Calculated properties

* Al$_{0.4286}$N$_{0.1429}$O$_{0.4286}$ glass, chlorine substitutional on oxygen, site average at E$_F$ = E$_v$, μ values from the Cl$_2$ and O$_2$ molecules: r²SCAN (remark: the same calculation in HSE06 failed its lab check in oxides; a learned potential made the glass) formation energy in charge state +1 2.41 eV, formation energy in charge state 0 6.08 eV, formation energy in charge state -1 9.60 eV
* SnGaLiSe$_4$ (No. 82): r²SCAN+rVV10 Ga quadrupolar coupling constant C$_Q$ (absolute value) 6.74 MHz, highest ν$_{NQR}$(Ga) 3.37 MHz, principal EFG component V$_{zz}$ at the Sn site -0.28 ×10²¹ V/m², asymmetry parameter of the electric field gradient at Sn 0.00, principal EFG component V$_{zz}$ at the Se site -31.0 ×10²¹ V/m², asymmetry parameter of the electric field gradient at Se 0.78
* Pt$_6$TiZn (No. 123): SevenNet-0 (machine-learned potential) compression modulus 209 GPa
* AgPtKH$_6$ (No. 149): r²SCAN volume per atom 13 Å³ per atom
* AgCa$_4$ (No. 122): r²SCAN formation enthalpy -0.1 eV per atom
* Y6Pd5Au (Immm): r²SCAN density of states at the Fermi level with spin-orbit coupling 0.63 per eV per atom
* 2H-gallium(III) phosphide, vacancy on the gallium sublattice: r²SCAN with HSE06 band edges (remark: further charges may be stable) spectral width of the emission at room temperature (e⁻ capture, initial q = +1) 0.34 eV
* VNbSrO$_6$ (No. 33): r²SCAN ρ$_{calc}$ 4.78 g/cm3, formation energy with respect to competing phases 46 meV/atom, energy of cohesion 6.27 eV per atom
* KMgVO$_4$ (potassium magnesium vanadate) (No. 148): HSE06 calculated electronic band gap 5.4 eV
* Ag4Zn2Si2SeSTe6 (P1): PBEsol formation enthalpy -0.2 eV per atom
* La2Fe3Ga9 (Cmcm): r²SCAN largest atom-resolved magnetic moment 2.49 μ_B, J$_s$ 0.00 T, abs(P(E$_F$)) 0.00 %, energy by which FM order is favored over the best competing order -128 meV per magnetic atom
* ZnIr$_3$Sc$_2$ (No. 164): PET-OMat-S (machine-learned potential) arithmetic mean of the Voigt and Reuss shear moduli 54.65 GPa, polycrystalline Young's modulus (Hill) 147.7 GPa, stiffness matrix element C11 257.2 GPa, stiffness matrix element C12 125.3 GPa, stiffness matrix element C13 112.0 GPa, stiffness matrix element C33 275.8 GPa
* ordered Ba$_{0.5}$Sr$_{0.5}$TaNO$_2$ (No. 107): r²SCAN+D3(BJ)-ATM electron effective mass m* 0.51 mₑ
* CaBiB$_2$O$_6$ (No. 148), for T = 600 K: r²SCAN phonon frequency below which 50% of the heat is carried 60 cm^-1, phonon frequency below which 90% of the heat is carried 187 cm^-1
* LiSr2NH2 (Pnma): r²SCAN shifted to the HSE06 gap a-axis refractive index at 589 nm 2.40, n (E ∥ b, λ = 589 nm) 2.26, refractive index n$_c$ at 589 nm 2.36
* CsMnBr$_3$ (cesium manganese tribromide) (No. 194): r²SCAN+rVV10 calculated electronic band gap 3.2 eV
* Bi$_6$TiO$_{16}$P$_2$ (No. 5): r²SCAN max. EO coefficient r$_{ij}$ 7.64 pm/V, largest product of the cubed refractive index and the Pockels coefficient 86.4 pm/V, maximum electro-optic figure of merit n³r/ε (ε along the field) 2.21 pm/V
* Mo3Cr13 (Amm2): r²SCAN modulus of rigidity 115 GPa, elastic modulus 263 GPa
* C7H7Cl2CuNO (P-1): r²SCAN+rVV10 effective hole mass 20° away from the [110] direction 11 mₑ, effective hole mass 24° away from the [101] direction 24 mₑ, effective hole mass 11° away from the [1$\bar{1}$$\bar{1}$] direction 37 mₑ
* Sr2SnO(PO4)2 (C2/c): r²SCAN O 2p orbital occupancy per atom 5.1, barycentre of the filled part of the O 2p band referenced to the valence band edge E$_v$ -2.46 eV
* PbRh$_5$CoMo (No. 47), fixed MoCoRh$_5$Ga cell: r²SCAN lowest zone-centre optic mode frequency (negative when imaginary) 116.9 cm^-1
* SiO$_2$-ZnO-Al$_2$O$_3$ glass (19.6 mol% ZnO and 8.7 mol% Al$_2$O$_3$, balance SiO$_2$): r²SCAN+rVV10 (remark: a learned potential made the glass) harmonic heat capacity at 500 K 0.880 J/(g K), harmonic heat capacity at 600 K 0.933 J/(g K)
* AuRh$_2$Cr (No. 123): r²SCAN absorption cross section per particle volume (C$_{abs}$/V) for a small sphere immersed in water, 400 to 700 nm 11 μm²/μm³, absorption cross section per particle volume (C$_{abs}$/V) for a small sphere immersed in water, 700 to 1350 nm 2.5 μm²/μm³
* PtCu$_4$Ag$_2$ (No. 44), uniaxial [100] strain of +1.2%: PET-OMAD-S (machine-learned potential) strain energy per atom 0.679 meV/atom, uniaxial normal stress (compression negative) 1.335 GPa